Simulation summary

MgZnSe2 (P3m1)
functional: r²SCAN+D3(BJ)
unit cell volume: 96.31 Å³
number of formula units Z: 1

Nb2Co3Si (P63/mmc)
functional: DFT (PBEsol)
unit cell volume: 149.0 Å³
number of formula units Z: 2

Ca2MgAg4Cd3 (P-4m2)
functional: PET-MAD-S 1.6 (machine-learned potential)
unit cell volume: 231.7 Å³
number of formula units Z: 1

Zr2NbIn (P4/mmm)
functional: DFT (r2SCAN)
unit cell volume: 85.32 Å³
number of atoms in the cell: 4
volume per atom: 21.33 Å³

Li5BiS4 (R-3m)
functional: DFT (r2SCAN)
unit cell volume (hexagonal axes): 1109 Å³
number of atoms in the cell: 60
volume per atom: 18.48 Å³

Mo2NP (P-6m2)
functional: DFT (PBEsol)
unit cell volume: 47.51 Å³
number of atoms in the cell: 4
volume per atom: 11.88 Å³

CaZnO2 (P3m1)
functional: rigid-ion Morse (force field)
unit cell volume: 59.88 Å³
number of atoms in the cell: 4

CAS2 (CaAl2Si2O8) (P-3)
functional: rigid-ion Morse (force field)
unit cell volume (Z = 1): 161.5 Å³
volume per atom: 12.42 Å³

GaInAl2O6 (P-3m1)
functional: SevenNet-l3i5 (machine-learned potential)
unit cell volume: 105.7 Å³
number of formula units Z: 1

Na2SnZrSeS3 (Pm)
functional: AM05
unit cell volume (Z = 1): 179.4 Å³

Ir4Au5 (I4/mmm)
functional: DFT (r2SCAN)
unit cell volume: 294.3 Å³
number of atoms in the cell: 18

BeCd7SnSi7As12P4 (P1)
functional: HSEsol
unit cell volume (Z = 1): 719.0 Å³

Rb2PtHg (Fm-3m)
functional: DFT (r2SCAN)
unit cell volume (16 atoms): 531.4 Å³

V5Cr (P4/mmm)
functional: DFT (PBEsol)
unit cell volume: 75.60 Å³
number of atoms in the cell: 6
volume per atom: 12.60 Å³

LiZnNb3O9 (Cc)
functional: DFT (r2SCAN)
unit cell volume: 650.2 Å³
number of atoms in the cell: 56

Au3Ag3In2 (P3m1)
functional: PET-OMat-S (machine-learned potential)
unit cell volume (8 atoms): 159.0 Å³
volume per atom: 19.88 Å³

CrPd2Pt9 (P4/mmm)
functional: DFT (r2SCAN)
unit cell volume: 180.5 Å³
number of formula units Z: 1

tetragonal yttrium dicarbide
functional: SOGGA
unit cell volume: 79.96 Å³
number of atoms in the cell: 6
volume per atom: 13.33 Å³

MgGePAs (I212121)
functional: DFT (r2SCAN)
unit cell volume: 372.9 Å³
number of formula units Z: 4
volume per atom: 23.30 Å³

Sc4Pd5In (P4/mmm)
functional: DFT (r2SCAN)
unit cell volume: 177.8 Å³
number of atoms in the cell: 10

Pd (Fm-3m)
functional: DFT (PBEsol)
unit cell volume: 58.08 Å³
number of atoms in the cell: 4
volume per atom: 14.52 Å³

Ti2PdNiZn2In2 (P-4m2)
functional: DFT (PBEsol)
unit cell volume: 123.4 Å³
number of atoms in the cell: 8

vanadium trifluoride (VF3) (R-3c)
functional: CHGNet 0.3.0 (machine-learned potential)
unit cell volume (hexagonal axes): 328.2 Å³
number of formula units Z: 6

MgSc2Pt2 (Immm)
functional: AM05
unit cell volume (Z = 2): 184.7 Å³